| Formula | Symmetry | System | Functional | Result |
|---|---|---|---|---|
| CeNi | Fd-3m | non-spin-polarized | DFT (r2SCAN) | density 9.94 g/cm^3; atomization energy per atom 4.70 eV per atom |
| Ni3PtO8 | P-3m1 | - | hybrid DFT (HSE06) | theoretical energy band gap 2.08 eV |
| delafossite LaCuO2 | - | N_O defect | r²SCAN with HSE06 band edges | (-/0) level relative to the valence band maximum 1.70 eV; (-/0) level's depth below the conduction band minimum 2.16 eV |
| MgZnS2 | P3m1 | 3 + 3 superlattice | BLYP+U | bulk modulus 55 GPa |
| CaSiCl | R-3m | - | DFT (r2SCAN) | r2SCAN band gap before spin-orbit correction 0.17 eV |
| C3H14F2N2O13S2U2 | P2_1 | - | r²SCAN+rVV10 | distance between the nearest uranium and fluorine atoms 2.30 Å |
| Sr3MnO5 | I4/mcm | - | r²SCAN+U | rigidity modulus 47.9 GPa; E-modulus 122 GPa; Poisson's ratio 0.27; density 4.97 g/cm^3; bulk modulus under hydrostatic loading 88.7 GPa; universal anisotropy index (5G_V/G_R + K_V/K_R − 6) 0.05 |
| ScCoBi | F-43m | - | DFT (r2SCAN) | absorption cross section per unit volume of a small sphere in water from 400 to 700 nm 11 μm²/μm³; absorption cross section per unit volume of a small sphere in water from 700 to 1350 nm 6.2 μm²/μm³ |